Calculated properties

## V6O5F19 [Cm, no. 8]
r²SCAN+U+rVV10 results
effective mass of electrons in the layer plane: 6.5 mₑ
electron density-of-states effective mass: 11 mₑ
effective density of states for electrons at room temperature: 9.1e+20 cm^-3
ΔE to next CB (same spin): 0.03 eV
hole eff. mass: 14 mₑ
in-plane hole mass: 9.1 mₑ

## Re2CrO8 [C2/m, no. 12]
r²SCAN+U+rVV10 results
effective mass of electrons in the layer plane: 0.79 mₑ
electron density-of-states effective mass: 1.2 mₑ
effective density of states for electrons at room temperature: 3.3e+19 cm^-3
ΔE to next CB (same spin): 0.34 eV
hole eff. mass: 7.5 mₑ
in-plane hole mass: 5.1 mₑ

## Sn2BaO3 [C2/m, no. 12]
r²SCAN+rVV10 results
effective mass of electrons in the layer plane: 0.57 mₑ
electron density-of-states effective mass: 1.4 mₑ
effective density of states for electrons at room temperature: 4.2e+19 cm^-3
gap to the next-higher conduction band: 1.36 eV
hole eff. mass: 0.86 mₑ
in-plane hole mass: 0.62 mₑ

## beta-germanium disulfide
r²SCAN+rVV10 results
effective mass of electrons in the layer plane: 0.62 mₑ
electron density-of-states effective mass: 1.8 mₑ
effective density of states for electrons at room temperature: 6e+19 cm^-3
gap to the next-higher conduction band: 0.00 eV
hole eff. mass: 2.9 mₑ
in-plane hole mass: 2.1 mₑ

## GaSe2 [P-1, no. 2]
r²SCAN+rVV10 results
effective mass of electrons in the layer plane: 0.26 mₑ
electron density-of-states effective mass: 0.39 mₑ
effective density of states for electrons at room temperature: 6.1e+18 cm^-3
gap to the next-higher conduction band: 0.87 eV
hole eff. mass: 2.1 mₑ
in-plane hole mass: 1.8 mₑ

## HgAgBr3 [Cmc2_1, no. 36]
r²SCAN+rVV10 results
effective mass of electrons in the layer plane: 0.37 mₑ
electron density-of-states effective mass: 0.37 mₑ
effective density of states for electrons at room temperature: 5.5e+18 cm^-3
gap to the next-higher conduction band: 0.99 eV
hole eff. mass: 1.9 mₑ
in-plane hole mass: 2.2 mₑ

## Tl2H2Se [C2/m, no. 12]
r²SCAN+rVV10 results
effective mass of electrons in the layer plane: 0.29 mₑ
electron density-of-states effective mass: 0.45 mₑ
effective density of states for electrons at room temperature: 7.5e+18 cm^-3
gap to the next-higher conduction band: 1.43 eV
hole eff. mass: 1.6 mₑ
in-plane hole mass: 1.9 mₑ

## SnMn5O12 [C2/m, no. 12]
r²SCAN+U+rVV10 results
effective mass of electrons in the layer plane: 1.2 mₑ
electron density-of-states effective mass: 1.4 mₑ
effective density of states for electrons at room temperature: 4.3e+19 cm^-3
ΔE to next CB (same spin): 0.14 eV
absolute energy difference between the majority- and minority-spin conduction band edges: 0.88 eV
hole eff. mass: 4.6 mₑ

## NiSbO2I [P2_1/m, no. 11]
r²SCAN+U+rVV10 results
effective mass of electrons in the layer plane: 14 mₑ
electron density-of-states effective mass: 8.1 mₑ
effective density of states for electrons at room temperature: 5.8e+20 cm^-3
ΔE to next CB (same spin): 0.02 eV
hole eff. mass: 1.1 mₑ
in-plane hole mass: 0.72 mₑ

## AgYBr4 [C2/m, no. 12]
r²SCAN+rVV10 results
effective mass of electrons in the layer plane: 0.79 mₑ
electron density-of-states effective mass: 3.7 mₑ
effective density of states for electrons at room temperature: 1.8e+20 cm^-3
gap to the next-higher conduction band: 0.82 eV
hole eff. mass: 1.2 mₑ
in-plane hole mass: 0.95 mₑ

## CrPTeS3 [C2/m, no. 12]
r²SCAN+rVV10 results
effective mass of electrons in the layer plane: 0.50 mₑ
electron density-of-states effective mass: 1.3 mₑ
effective density of states for electrons at room temperature: 3.8e+19 cm^-3
ΔE to next CB (same spin): 0.21 eV
hole eff. mass: 0.92 mₑ
in-plane hole mass: 1.2 mₑ

## AlSbSe3 [Cmc21]
r²SCAN+rVV10 results
effective mass of electrons in the layer plane: 1.3 mₑ
electron density-of-states effective mass: 1.4 mₑ
effective density of states for electrons at room temperature: 4e+19 cm^-3
gap to the next-higher conduction band: 0.19 eV
hole eff. mass: 1.0 mₑ
in-plane hole mass: 0.72 mₑ

## PbBaI4 [C2/m, no. 12]
r²SCAN+rVV10 results
effective mass of electrons in the layer plane: 0.39 mₑ
electron density-of-states effective mass: 0.70 mₑ
effective density of states for electrons at room temperature: 1.5e+19 cm^-3
gap to the next-higher conduction band: 0.83 eV
hole eff. mass: 1.4 mₑ
in-plane hole mass: 1.3 mₑ

## C2H4CdIN5 [P2_1/c, no. 14]
r²SCAN+rVV10 results
effective mass of electrons in the layer plane: 0.88 mₑ
electron density-of-states effective mass: 0.87 mₑ
effective density of states for electrons at room temperature: 2e+19 cm^-3
gap to the next-higher conduction band: 0.51 eV
hole eff. mass: 5.2 mₑ
in-plane hole mass: 6.7 mₑ

## HgSe (mercury selenide) [Pnma, no. 62]
r²SCAN+rVV10 results
effective mass of electrons in the layer plane: 0.11 mₑ
electron density-of-states effective mass: 0.23 mₑ
effective density of states for electrons at room temperature: 2.8e+18 cm^-3
gap to the next-higher conduction band: 1.37 eV
hole eff. mass: 0.24 mₑ
in-plane hole mass: 0.16 mₑ
expt.: HgSe (zinc blende, F-43m): hole mass 0.78 m_e

## TiCu2Se3 [P2_1/m, no. 11]
r²SCAN+rVV10 results
effective mass of electrons in the layer plane: 0.57 mₑ
electron density-of-states effective mass: 1.8 mₑ
effective density of states for electrons at room temperature: 6.2e+19 cm^-3
gap to the next-higher conduction band: 0.03 eV
hole eff. mass: 1.0 mₑ
in-plane hole mass: 0.70 mₑ

## C7H14ClN10O6Sm [P-1, no. 2]
r²SCAN+rVV10 results
effective mass of electrons in the layer plane: 21 mₑ
electron density-of-states effective mass: 9.9 mₑ
effective density of states for electrons at room temperature: 7.8e+20 cm^-3
gap to the next-higher conduction band: 0.00 eV
hole eff. mass: 28 mₑ
in-plane hole mass: 31 mₑ

## ScLiBr4 [P2/m, no. 10]
r²SCAN+rVV10 results
effective mass of electrons in the layer plane: 1.1 mₑ
electron density-of-states effective mass: 6.6 mₑ
effective density of states for electrons at room temperature: 4.3e+20 cm^-3
gap to the next-higher conduction band: 0.82 eV
hole eff. mass: 1.5 mₑ
in-plane hole mass: 1.3 mₑ

## S5I2O18 [C2/c]
r²SCAN+rVV10 results
effective mass of electrons in the layer plane: 1.7 mₑ
electron density-of-states effective mass: 2.5 mₑ
effective density of states for electrons at room temperature: 9.8e+19 cm^-3
gap to the next-higher conduction band: 0.10 eV
hole eff. mass: 12 mₑ
in-plane hole mass: 10 mₑ

## CuP10 [P-1, no. 2]
r²SCAN+rVV10 results
effective mass of electrons in the layer plane: 0.60 mₑ
electron density-of-states effective mass: 1.5 mₑ
effective density of states for electrons at room temperature: 4.8e+19 cm^-3
gap to the next-higher conduction band: 0.06 eV
hole eff. mass: 1.3 mₑ
in-plane hole mass: 1.2 mₑ

## RePbO4F [C2/m, no. 12]
r²SCAN+rVV10 results
effective mass of electrons in the layer plane: 3.1 mₑ
electron density-of-states effective mass: 2.5 mₑ
effective density of states for electrons at room temperature: 9.8e+19 cm^-3
gap to the next-higher conduction band: 0.25 eV
hole eff. mass: 1.8 mₑ
in-plane hole mass: 1.7 mₑ